Calculated properties

[r2SCAN meta-GGA] V2Mo in C2/m: elastic tensor component C11 = 317 GPa, elastic tensor component C12 = 150 GPa, elastic tensor component C13 = 179 GPa, elastic tensor component C22 = 349 GPa, elastic tensor component C23 = 159 GPa, elastic tensor component C33 = 323 GPa
[r2SCAN meta-GGA] Tl2Ca3O6 in Pbam: elastic tensor component C11 = 194 GPa, elastic tensor component C12 = 81.6 GPa, elastic tensor component C13 = 66.8 GPa, elastic tensor component C22 = 169 GPa, elastic tensor component C23 = 66.7 GPa, elastic tensor component C33 = 220 GPa
[r2SCAN meta-GGA] Ca2Zn3Al6 in P-62m: elastic tensor component C11 = 138 GPa, elastic tensor component C12 = 34.6 GPa, elastic tensor component C13 = 30.7 GPa, elastic tensor component C33 = 127 GPa, elastic tensor component C44 = 36.9 GPa
[r2SCAN meta-GGA] YPtF7 in P2_1/c: elastic tensor component C44 = 53.7 GPa, elastic tensor component C55 = 49.6 GPa, elastic tensor component C66 = 39.0 GPa, elastic tensor component C15 = 22.9 GPa, elastic tensor component C25 = -18.0 GPa, elastic tensor component C35 = -1.6 GPa
[r2SCAN meta-GGA] Sr2DyCu2GaO7 in Ima2: elastic tensor component C44 = 71.2 GPa, elastic tensor component C55 = 50.8 GPa, elastic tensor component C66 = 54.0 GPa
[r2SCAN+U] MgIn6WO12 in P-1: elastic tensor component C11 = 249 GPa, elastic tensor component C12 = 125 GPa, elastic tensor component C13 = 124 GPa, elastic tensor component C22 = 254 GPa, elastic tensor component C23 = 128 GPa, elastic tensor component C33 = 247 GPa
[r2SCAN+U] CrMoO4 in Cmmm: elastic tensor component C11 = 541 GPa, elastic tensor component C12 = 33.2 GPa, elastic tensor component C13 = 151 GPa, elastic tensor component C22 = 446 GPa, elastic tensor component C23 = 176 GPa, elastic tensor component C33 = 476 GPa
[r2SCAN meta-GGA] D03 TaW3: elastic tensor component C11 = 490 GPa, elastic tensor component C12 = 194 GPa, elastic tensor component C44 = 112 GPa
[r2SCAN meta-GGA] Lu6Cu23 in Fm-3m: elastic tensor component C11 = 154 GPa, elastic tensor component C12 = 99.3 GPa, elastic tensor component C44 = 57.3 GPa
[r2SCAN meta-GGA] Sc2InN in Cmcm: elastic tensor component C44 = 90.3 GPa, elastic tensor component C55 = 87.9 GPa, elastic tensor component C66 = 49.3 GPa
[r2SCAN meta-GGA] hcp Eu in P63/mmc: elastic tensor component C12 = 15.9 GPa, elastic tensor component C13 = 3.6 GPa, elastic tensor component C44 = 9.9 GPa
[r2SCAN meta-GGA] La2CuGe2 in C2/m: elastic tensor component C11 = 123 GPa, elastic tensor component C12 = 40.7 GPa, elastic tensor component C13 = 39.8 GPa, elastic tensor component C22 = 130 GPa, elastic tensor component C23 = 51.2 GPa, elastic tensor component C33 = 134 GPa